Simulation summary

We ran LDA on In5GaAs2P4 in Pm and found that its conventional cell volume is 297.1 Å³ and its number of atoms in the cell is 12.

We ran PBE on MgNaP in P4/nmm, tetragonal and found that its conventional cell volume is 129.7 Å³, its number of formula units Z is 2 and its volume per atom is 21.62 Å³.

When Tl2ScInSe4 in P2/m, monoclinic is calculated with PET-OMat-S (machine-learned potential), the conventional cell volume is 220.1 Å³, the number of formula units Z is 1 and the volume per atom is 27.51 Å³.

When SrY4Se5 in C2/m is calculated with r2SCAN+rVV10, the conventional cell volume (Z = 2) is 494.0 Å³ and the volume per atom is 24.70 Å³.

We ran r2SCAN+rVV10 on NiMg2P2 in Immm, orthorhombic and found that its conventional cell volume (Z = 2) is 186.0 Å³ and its volume per atom is 18.60 Å³.

We ran PET-OMat-S (machine-learned potential) on Cu3Au2Ba in P6/mmm, hexagonal and found that its conventional cell volume (Z = 1) is 117.8 Å³ and its volume per atom is 19.63 Å³.

When Y4AsN2Se in P2/m, monoclinic is calculated with r2SCAN+SOC, the conventional cell volume (8 atoms) is 152.0 Å³ and the volume per atom is 19.01 Å³.

When NiLiP in P4/nmm, tetragonal is calculated with PET-OMat-S (machine-learned potential), the conventional cell volume is 80.75 Å³ and the number of formula units Z is 2.